- VNiGe (space group P-62m): PBEsol unit cell volume 113.9 Å³, number of formula units Z 3
- In5Au4Hf3 (space group P-43m): r2SCAN unit cell volume 270.4 Å³, number of atoms in the cell 12, volume per atom 22.53 Å³